Computed values

When a missing boron atom in Ca3SbBO3 [P63/mmc] is calculated with r2SCAN with HSE06 band edges (remark: further charges may be stable), the transition level above valence band (-1/-2) is 0.54 eV, the transition level below conduction band (-1/-2) is 2.35 eV, the transition level above valence band (-2/-3) is 1.00 eV and the transition level below conduction band (-2/-3) is 1.90 eV.
We ran HSE06 on O vacancy in TbBi2O4Br [P4/mmm] (remark: further charges may be stable; 4f levels left out) and found that its transition level above valence band (+2/+1) is 2.25 eV, its transition level below conduction band (+2/+1) is 0.03 eV, its transition level above valence band (+1/0) is 2.27 eV and its transition level below conduction band (+1/0) is 0.00 eV.
We ran HSE06 on antisite zinc on the gallium sublattice in InGaZnO4 [P2/m] (an ordered alloy) and found that its transition level above valence band (+1/0) is 0.05 eV, its transition level below conduction band (+1/0) is 2.93 eV, its transition level above valence band (0/-1) is 0.61 eV and its transition level below conduction band (0/-1) is 2.37 eV.
When interstitial P in ZrO2 [Pca21] is calculated with HSE06, the transition level above valence band (-1/-3) is 4.10 eV and the transition level below conduction band (-1/-3) is 1.41 eV.
When Si on N's site in Sr5Mo2N7 [P-1] (site 2i at 0.03 0.55 0.82) is calculated with HSE06, the transition level above valence band (0/-1) is 0.79 eV and the transition level below conduction band (0/-1) is 1.29 eV.
We ran r2SCAN+rVV10 with HSE06 band edges on a substitutional chromium impurity at the copper site in Cu2Al2Te3Se [C2] and found that its transition level above valence band (+1/0) is 0.58 eV and its transition level below conduction band (+1/0) is 1.46 eV.
When Zn vacancy in MgZn2(AsO4)2 [P21/c] is calculated with r2SCAN with HSE06 band edges (remark: further charges may be stable), the transition level above valence band (+2/+1) is 0.92 eV, the transition level below conduction band (+2/+1) is 3.97 eV, the transition level above valence band (+1/0) is 1.03 eV, the transition level below conduction band (+1/0) is 3.86 eV, the transition level above valence band (-1/-2) is 2.32 eV and the transition level below conduction band (-1/-2) is 2.57 eV.
We ran r2SCAN+rVV10 with HSE06 band edges on a substitutional lithium impurity at the mercury site in Ag2HgGeTe2S2 [C2] and found that its transition level above valence band (0/-1) is 0.04 eV and its transition level below conduction band (0/-1) is 0.82 eV.